First-principles data

## Ag2TeS (P1, No. 1)
r2SCAN+rVV10 shifted to the HSE06 gap results
theoretical offset of the absorption onset above the band gap: 0.15 eV
direct optical absorption onset E_onset at 10 μm⁻¹: 1.59 eV
optical absorption coefficient for vertical transitions at a wavelength of 589 nm: 18 per μm
ideal solar cell efficiency for a 0.5 μm thick absorber with direct absorption only: 27.6 %

## Rb2SeI2Cl4 (I4/m)
r2SCAN+rVV10 shifted to the HSE06 gap results
theoretical offset of the absorption onset above the band gap: 0.34 eV
direct optical absorption onset E_onset at 10 μm⁻¹: 2.40 eV
optical absorption coefficient for vertical transitions at a wavelength of 589 nm: 0.00 per μm
ideal solar cell efficiency for a 0.5 μm thick absorber with direct absorption only: 12.9 %

## Na2ErScTe4 (P2/m, No. 10)
r2SCAN+rVV10 shifted to the HSE06 gap results
remark: 4f levels left out
theoretical offset of the absorption onset above the band gap: 0.67 eV
direct optical absorption onset E_onset at 10 μm⁻¹: 2.47 eV
optical absorption coefficient for vertical transitions at a wavelength of 589 nm: 0.61 per μm
ideal solar cell efficiency for a 0.5 μm thick absorber with direct absorption only: 16.3 %

## Eu2GeS4 (P21/m, No. 11)
r2SCAN shifted to the HSE06 gap results
theoretical offset of the absorption onset above the band gap: 0.07 eV
direct optical absorption onset E_onset at 10 μm⁻¹: 2.39 eV
optical absorption coefficient for vertical transitions at a wavelength of 589 nm: 3.9 per μm
ideal solar cell efficiency for a 0.5 μm thick absorber with direct absorption only: 22.1 %

## BaCdPH (R-3m)
r2SCAN shifted to the HSE06 gap results
theoretical offset of the absorption onset above the band gap: 0.57 eV
direct optical absorption onset E_onset at 10 μm⁻¹: 2.39 eV
optical absorption coefficient for vertical transitions at a wavelength of 589 nm: 2.1 per μm
ideal solar cell efficiency for a 0.5 μm thick absorber with direct absorption only: 14.9 %

## CsIn4Cl5 (C2/m, No. 12)
r2SCAN+rVV10 shifted to the HSE06 gap results
theoretical offset of the absorption onset above the band gap: 0.10 eV
direct optical absorption onset E_onset at 10 μm⁻¹: 2.99 eV
optical absorption coefficient for vertical transitions at a wavelength of 589 nm: 0.00 per μm
ideal solar cell efficiency for a 0.5 μm thick absorber with direct absorption only: 8.5 %

## AgCu2TeO6 (C2/c)
r2SCAN shifted to the HSE06 gap results
theoretical offset of the absorption onset above the band gap: 0.04 eV
direct optical absorption onset E_onset at 10 μm⁻¹: 1.88 eV
optical absorption coefficient for vertical transitions at a wavelength of 589 nm: 32 per μm
ideal solar cell efficiency for a 0.5 μm thick absorber with direct absorption only: 26.5 %

## CsRb3Cd2Pb2 (Pm, No. 6)
r2SCAN shifted to the HSE06 gap + SOC results
theoretical offset of the absorption onset above the band gap: 0.36 eV
direct optical absorption onset E_onset at 10 μm⁻¹: 1.26 eV
optical absorption coefficient for vertical transitions at a wavelength of 589 nm: 61 per μm
ideal solar cell efficiency for a 0.5 μm thick absorber with direct absorption only: 6.5 %

## wurtzite-stannite Cu2CdGeS4 (Pmn21)
r2SCAN shifted to the HSE06 gap results
theoretical offset of the absorption onset above the band gap: 0.09 eV
direct optical absorption onset E_onset at 10 μm⁻¹: 2.77 eV
optical absorption coefficient for vertical transitions at a wavelength of 589 nm: 4.4 per μm
ideal solar cell efficiency for a 0.5 μm thick absorber with direct absorption only: 26.5 %

## ScTiRuO6 (P-31c, No. 163)
r2SCAN shifted to the HSE06 gap results
theoretical offset of the absorption onset above the band gap: 0.06 eV
direct optical absorption onset E_onset at 10 μm⁻¹: 2.68 eV
optical absorption coefficient for vertical transitions at a wavelength of 589 nm: 0.00 per μm
ideal solar cell efficiency for a 0.5 μm thick absorber with direct absorption only: 11.6 %

## K2CeScSe4 (P2/m, No. 10)
r2SCAN+rVV10 shifted to the HSE06 gap results
theoretical offset of the absorption onset above the band gap: 0.18 eV
direct optical absorption onset E_onset at 10 μm⁻¹: 4.74 eV
optical absorption coefficient for vertical transitions at a wavelength of 589 nm: 0.00 per μm
ideal solar cell efficiency for a 0.5 μm thick absorber with direct absorption only: 7.4 %

## Tl4ThTe4 (C2/m)
r2SCAN+rVV10 shifted to the HSE06 gap results
theoretical offset of the absorption onset above the band gap: 0.30 eV
direct optical absorption onset E_onset at 10 μm⁻¹: 2.31 eV
optical absorption coefficient for vertical transitions at a wavelength of 589 nm: 3.5 per μm
ideal solar cell efficiency for a 0.5 μm thick absorber with direct absorption only: 23.8 %